Computed values

Calculations on recoil-free γ-ray resonance absorption by antimony-121 in Ga5Ru6Sb in Immm with r2SCAN yield an isomer shift against InSb (Sb) of 3.91 mm/s, a quadrupole coupling (Sb) of -0.46 mm/s, a field gradient Vzz (Sb) of 1.06 ×10²¹ V/m² and a field gradient's asymmetry (Sb) of 0.57. With r2SCAN, we obtain for recoil-free γ-ray resonance absorption by antimony-121 in CoMg2RuSb2 in Ibam an isomer shift against InSb (Sb) of 1.85 mm/s, a quadrupole coupling (Sb) of 5.86 mm/s, a field gradient Vzz (Sb) of -13.4 ×10²¹ V/m² and a field gradient's asymmetry (Sb) of 0.09.